Computed values

## SrSnSiS4 in P21/m, holes
HSE06 with spin–orbit coupling results
thermopower at 300 K for a doping level of 1e+18 cm⁻³: 530 μV/K
thermopower at 300 K for a doping level of 1e+19 cm⁻³: 334 μV/K
thermopower at 300 K for a doping level of 1e+20 cm⁻³: 160 μV/K
thermopower at 300 K for a doping level of 1e+21 cm⁻³: 68 μV/K

## KTbTe4 in #125
hybrid DFT (HSE06) results
mass density: 5.71 g/cc
decomposition energy (negative if stable): -15 meV/atom

## C12H12CuN2O8 in #2
hybrid DFT (HSE06) results
computed energy gap: 4.05 eV

## Cd3Sn2Se4Te in #160
vdW-DF3-opt2 results
DOS within ~0.2 eV of EF: 0.199 states/eV per atom